First-principles data

Q: What does DFT (PBE) give for VNi15Si4 (P4/mmm)?
A: The volume of the conventional unit cell (Z = 1) is 215.8 Å³ and the volume per atom is 10.79 Å³.

Q: What does DFT (r2SCAN) give for Pt2AgB (Cmmm)?
A: The volume of the conventional unit cell is 117.8 Å³ and the number of atoms in the cell is 8.

Q: What does DFT (r2SCAN) give for Er3Pd7P4 (C2/m)?
A: The volume of the conventional unit cell is 457.2 Å³ and the number of atoms in the cell is 28.

Task: estimate the PET-OMAD-S+D3(BJ) (machine-learned potential) result for 3R-CuAlO2.
Answer: volume of the conventional unit cell (hexagonal axes) 116.5 Å³ and number of formula units Z 3

Task: estimate the DFT (PBEsol) result for LiY27B53 (P-6m2).
Answer: volume of the conventional unit cell (81 atoms) 967.1 Å³

Task: estimate the DFT (PBE) result for Li2FeCo3O8 (R3m).
Answer: volume of the conventional unit cell (hexagonal axes, Z = 3) 396.6 Å³ and volume per atom 9.444 Å³

Task: estimate the DFT (r2SCAN) result for Li2MoF6 (P312).
Answer: volume of the conventional unit cell 98.45 Å³ and number of formula units Z 1

Task: estimate the DFT (PBEsol) result for RuRhZnSn (F-43m).
Answer: volume of the conventional unit cell 235.0 Å³ and number of formula units Z 4

Q: What does EAM (force field) give for CoNi (R-3m)?
A: The volume of the conventional unit cell (hexagonal axes) is 66.18 Å³, the number of atoms in the cell is 6 and the volume per atom is 11.03 Å³.

Q: What does DFT (r2SCAN) give for Hf2Ti3S2 (C2/c)?
A: The volume of the conventional unit cell is 458.1 Å³, the number of atoms in the cell is 28 and the volume per atom is 16.36 Å³.

Q: What does optPBE-vdW give for Ti2TaNbRu4 (P4/mmm)?
A: The volume of the conventional unit cell is 123.3 Å³ and the number of formula units Z is 1.

Q: What does DFT (PBE) give for ScInAl2N4 (Pm)?
A: The volume of the conventional unit cell is 103.1 Å³, the number of formula units Z is 1 and the volume per atom is 12.89 Å³.